Task: estimate the Boltzmann equation in PET-MAD, on a structure that the potential relaxed and DFT didn't, with Ti's mass set to 91.2 result for Ru<sub>2</sub>TiGe [Fm-3m] (temperature: 300, mass of: Ti, mass: 91.2).
Answer: share of the lattice thermal conductivity that is tunnelling between modes at 300 K by the Boltzmann equation in a learned potential, with one element's mass changed 0.67 %, share of the heat-carrying phonons' scattering that is by four-phonon collisions at 300 K by the Boltzmann equation in a learned potential, with one element's mass changed 15.8 %, free path beyond which half of the heat is carried at 300 K by the Boltzmann equation in a learned potential, with one element's mass changed 34.5 nm, lattice thermal conductivity along a at 300 K by the Boltzmann equation in a learned potential, with one element's mass changed 33.67 W/(m K), lattice thermal conductivity along b at 300 K by the Boltzmann equation in a learned potential, with one element's mass changed 33.67 W/(m K) and lattice thermal conductivity along c at 300 K by the Boltzmann equation in a learned potential, with one element's mass changed 33.67 W/(m K)

Task: estimate the Boltzmann equation in PET-MAD, on a structure that the potential relaxed and DFT didn't, with Na's mass set to 40.1 result for NaZrBO<sub>4</sub> [Pnma] (temperature: 300, mass of: Na, mass: 40.1).
Answer: share of the lattice thermal conductivity that is tunnelling between modes at 300 K by the Boltzmann equation in a learned potential, with one element's mass changed 10.66 %, share of the heat-carrying phonons' scattering that is by four-phonon collisions at 300 K by the Boltzmann equation in a learned potential, with one element's mass changed 14.1 %, free path beyond which half of the heat is carried at 300 K by the Boltzmann equation in a learned potential, with one element's mass changed 12.6 nm, lattice thermal conductivity along a at 300 K by the Boltzmann equation in a learned potential, with one element's mass changed 1.96 W/(m K), lattice thermal conductivity along b at 300 K by the Boltzmann equation in a learned potential, with one element's mass changed 6.43 W/(m K) and lattice thermal conductivity along c at 300 K by the Boltzmann equation in a learned potential, with one element's mass changed 2.53 W/(m K)